Crystal; Symmetry; Theory; Result
cubic TcO3 (technetium(VI) oxide); Pm-3m; HSE06 hybrid DFT; "unit cell volume 50.80 Å³; number of atoms in the cell 4"
tetragonal Li2Sr2Nb3O10; I4/mmm; r2SCAN meta-GGA; unit cell volume (Z = 2) 414.8 Å³
monoclinic Ag5Zn; Cm; r2SCAN meta-GGA; unit cell volume (12 atoms) 201.0 Å³
trigonal Cd2Hg2STe3; P3m1; PBE0-1/3+SOC; unit cell volume (8 atoms) 258.6 Å³
ilmenite-type ZnMnO3; -; DFT (PBEsol); unit cell volume (hexagonal axes, Z = 6) 290.0 Å³
Tl3VSe4; I-43m; revPBE; "unit cell volume (16 atoms) 519.2 Å³; volume per atom 32.45 Å³"
rhombohedral Ba2PtCu; R3m; PET-OMAD-S (machine-learned potential); unit cell volume (hexagonal axes, 12 atoms) 429.1 Å³
orthorhombic RuCu2Al6; Cmmm; DFT (PBEsol); unit cell volume (Z = 4) 579.4 Å³
hexagonal Hf4AuSnN2; P-6m2; r2SCAN meta-GGA; unit cell volume (Z = 1) 129.7 Å³
tetragonal Ti2WGa2; P4/mbm; MACE-MPA-0 (machine-learned potential); "unit cell volume (Z = 2) 155.2 Å³; volume per atom 15.52 Å³"
Hf2Ni2Sn; Cmmm; DFT (PBEsol); "unit cell volume 168.8 Å³; number of formula units Z 2; volume per atom 16.88 Å³"
hexagonal PbFCl; P63/mmc; PET-MAD-S 1.6 (machine-learned potential); "unit cell volume 127.5 Å³; number of atoms in the cell 6"
Y2NbVSe8; I-4; TM; "unit cell volume (Z = 2) 608.4 Å³; volume per atom 25.35 Å³"
monoclinic Ga2Al3PSb3As; C2; MACE-MPA-0 (machine-learned potential); "unit cell volume 1056 Å³; number of formula units Z 4"
monoclinic Hf2Cu7; C2/m; r2SCAN meta-GGA; unit cell volume (18 atoms) 243.2 Å³
Ga4Al3NP6; R3m; SevenNet-0 (machine-learned potential); "unit cell volume (hexagonal axes, Z = 3) 814.2 Å³; volume per atom 19.39 Å³"